First-principles data

* C15 Co2Ta: r2SCAN0 spin moment of cobalt 2.07 Bohr magnetons